Formula  Space group  System  Method  Result
CuZnGaSe3  No. 8  selenium-site fluorine (F_{Se}), 2a site (0.5, 0, 0.76), most favorable growth conditions for the defect  r2SCAN with HSE06 band edges  formation energy with Fermi level in mid gap 1.53 eV
Zr5Ru19P12  No. 189  -  r²SCAN  volume 14 Å³/atom
Y2MgPdO5  No. 131  -  r²SCAN  formation energy -2.8 eV/atom
Zr12RhIn3  P4/mmm  -  r²SCAN  volume 22 Å³/atom